| Formula | Symmetry | Method | Result |
|---|---|---|---|
| scandium trialuminide | P63/mmc | DFT-r2SCAN | states at the Fermi level per eV per atom of its element (Sc 3d) 0.65; states at the Fermi level per eV per atom of its element (Al 3p) 0.24 |
| Zn4AuAg2 | Cmmm | DFT-r2SCAN | states at the Fermi level per eV per atom of its element (Ag 4d) 0.039; states at the Fermi level per eV per atom of its element (Au 5d) 0.046; states at the Fermi level per eV per atom of its element (Zn 3d) 0.004 |